Calculated properties

MgCu2TiO4 (I-4) / r²SCAN / conventional cell volume: 190.6 Å³ / number of formula units Z: 2